First-principles data

We ran r²SCAN on Ba3Ga3Zn2 (space group No. 12) and found that its ε′(633 nm) is -6.7 and its ε″(633 nm) is 12. We ran HSE06 + SOC on n-type carriers in ordered ZnSe0.8S0.2 (space group No. 160) and found that its Seebeck coefficient (1e+18 cm⁻³ doping, 900 K) is -398 uV/K, its Seebeck coefficient (1e+19 cm⁻³ doping, 900 K) is -209 uV/K and its Seebeck coefficient (1e+20 cm⁻³ doping, 900 K) is -68 uV/K. When Al2B2Fe3 (space group No. 10) is calculated with r²SCAN, the elastic tensor component C44 is 136 GPa, the elastic tensor component C55 is 136 GPa, the elastic tensor component C66 is 141 GPa, the elastic tensor component C15 is 16.8 GPa, the elastic tensor component C25 is -4.4 GPa and the elastic tensor component C35 is 5.2 GPa. We ran r2SCAN+rVV10 on CaSr5Te6(010) surface (space group No. 12) (Sr2Te2-terminated, with SrCaTe2 beneath, from the bulk band edges) and found that its VBM depth below vacuum is 4.65 eV. We ran r²SCAN on GeMgRh (space group No. 129) and found that its shear modulus is 46.3 GPa, its Young's modulus (Y) is 121 GPa, its Poisson ratio is 0.31, its mass per unit volume is 6.53 g/cm³, its bulk modulus is 107 GPa and its universal anisotropy index A^U is 0.96. We ran PBEsol on Y3Co7Cu2 (space group R-3m) and found that its formation enthalpy is -0.17 eV per atom. When a neutral Cu vacancy in CuNbO3 (space group P21/c) (Cu-rich) is calculated with r²SCAN, the defect formation energy is -0.26 eV. We ran r2SCAN+rVV10 on Ag3Cd3Ga11Te20 (space group No. 146) and found that its formation enthalpy is -0.35 eV per atom. When C12H18O4 (space group No. 2) is calculated with r2SCAN+rVV10, the formation enthalpy is -0.34 eV per atom. When GePdTe4 (space group No. 10) is calculated with r2SCAN+rVV10, the spectral width of the hyperbolic region is 0.00 eV, the CIELAB chroma C*_ab is 3, the CIE L* is 92.2, the a* is -1, the b* color value (+ yellow, − blue) is 3 and the lowest principal plasma energy is 5.31 eV. We ran r²SCAN on Ce3O10Ra4 (space group No. 139) and found that its E above hull is 3 meV atom⁻¹, its crystal binding energy relative to isolated atoms is 5.99 eV per atom, its mass per unit volume is 7.74 g/cm³ and its spin-orbit-corrected formation energy per atom is -3.271 eV per atom. When CoHgTi4 (space group No. 123) is calculated with MACE-MPA-0 (machine-learned potential), the Voigt–Reuss–Hill shear modulus is 48.77 GPa, the Hill Young's modulus E_H is 129.8 GPa, the elastic modulus C11 is 222.4 GPa, the elastic modulus C12 is 82.08 GPa, the elastic modulus C13 is 103.6 GPa and the elastic modulus C33 is 144.5 GPa. We ran r²SCAN on BiFe2NaO6 (space group No. 146) (FM) and found that its cell volume per atom is 10.9 Å³/atom. We ran PBEsol+DMFT on F2NiO6Te2 (space group No. 147) and found that its largest local d moment surviving at long times in the paramagnet is 1.840 Bohr magnetons and its max. d-shell μ_inst is 1.893 Bohr magnetons. We ran r²SCAN on Ag2Pd9Sb (space group No. 123) and found that its ε′(633 nm) is -9.8 and its ε″(633 nm) is 18. When n-type carriers in GeMg6O8 (space group No. 225) is calculated with r2SCAN + SOC, the Seebeck coefficient (1e+18 cm⁻³ doping, 300 K) is -368 uV/K, the Seebeck coefficient (1e+19 cm⁻³ doping, 300 K) is -181 uV/K and the Seebeck coefficient (1e+20 cm⁻³ doping, 300 K) is -53 uV/K.